DFT results

crystal, space group, theory, remark, result
MgMn₃Se₃Te, P3m1, PBEsol, not the ground state, conventional cell volume (Z = 1) 211.0 Å³
Ba₂NaOSb, P4/mmm, r2SCAN, -, conventional cell volume 143.5 Å³; number of atoms in the cell 5
B20 RuGe, P213, PBE, -, conventional cell volume (Z = 4) 117.1 Å³
NaCa2Se, P4/nmm, r2SCAN, -, conventional cell volume (8 atoms) 268.2 Å³; volume per atom 33.52 Å³
NbRu₄Ta₃, I4/mmm, SevenNet-l3i5 (machine-learned potential), -, conventional cell volume 257.7 Å³; number of formula units Z 2; volume per atom 16.11 Å³
BrSbTe, P3m1, r2SCAN+rVV10, -, conventional cell volume (Z = 1) 99.42 Å³
CaCoCs₂O₄, I4̄, r2SCAN+U, -, conventional cell volume (16 atoms) 327.7 Å³
Ca₃La₂N₄, C2/c, r2SCAN, -, conventional cell volume 684.4 Å³; number of formula units Z 4
La₂O₂Sn, I4/mmm, r2SCAN, -, conventional cell volume 239.4 Å³; number of atoms in the cell 10
Ge₃Nb₂Si₃W, C2, r2SCAN, -, conventional cell volume 269.0 Å³; number of formula units Z 2
Cu₃RuTi₂, Cmmm, PBEsol, -, conventional cell volume 157.6 Å³; number of atoms in the cell 12
zinc-blende magnesium telluride, -, SevenNet-l3i5+D3(BJ) (machine-learned potential), -, conventional cell volume 263.6 Å³; number of atoms in the cell 8
InRu₂Ta, Fm3̄m, r2SCANh, -, conventional cell volume (Z = 4) 251.5 Å³
A15 InNb₃, -, MS-B86bl, -, conventional cell volume 148.5 Å³; number of atoms in the cell 8; volume per atom 18.56 Å³
ZrTi3Ge4Si4, C2, r2SCAN, -, conventional cell volume 373.6 Å³; number of formula units Z 2
Au₂C₇Ta₈, P3̄m1, r2SCAN, -, conventional cell volume (Z = 1) 210.8 Å³